* Ag2In6Sn in C2/m: r²SCAN unit cell volume (18 atoms) 463.3 Å³, volume per atom 25.74 Å³
* CsCl-type LaHg in Pm-3m: MACE-MPA-0 (machine-learned potential) unit cell volume (Z = 1) 60.25 Å³
* Ba5(BO3)3Cl in C2221: r²SCAN cell volume V (72 atoms) 1238 Å³
* C42H22O2N6S8 in No. 2: HSE06+D3 unit cell volume (Z = 1) 876.0 Å³
* Mg2BrI3 in Pm: HSE06+D3 unit cell volume 200.9 Å³, number of formula units Z 1, volume per atom 33.49 Å³
* 3R-indium monoselenide: LDA unit cell volume (hexagonal axes, 12 atoms) 334.4 Å³, volume per atom 27.86 Å³
* AlB2N3 in No. 156: GGA-PBEsol unit cell volume (Z = 2) 88.56 Å³
* cesium silver chloride (CsAgCl2) in No. 166: HSE06 unit cell volume (hexagonal axes, Z = 3) 599.9 Å³
* BeZn3SSe3 in Cm: GGA-PBEsol unit cell volume (Z = 2) 322.6 Å³
* lead strontium titanium oxide (PbSrTi2O6) in No. 25: GGA-PBE volume of the unit cell 139.0 Å³, number of atoms in the cell 10
* V3Pt4 intermetallic in No. 139: GGA-PBEsol cell volume V 200.7 Å³, number of atoms in the cell 14
* calcium zinc oxide (CaZn4O5) in No. 12: GGA-PBEsol conventional cell volume (Z = 2) 208.3 Å³
* Mo2SiO7 in No. 3: r2SCAN+rVV10 unit cell volume (80 atoms) 949.6 Å³
* Mn3O2Cl2 in No. 166: r2SCAN+rVV10 unit cell volume (hexagonal axes) 311.8 Å³, number of atoms in the cell 21
* BiAl3O6 in R3: GGA-PBE volume of the conventional unit cell (hexagonal axes, Z = 3) 310.6 Å³
* CuGe2P3 in Imm2: LDA cell volume V (Z = 2) 222.0 Å³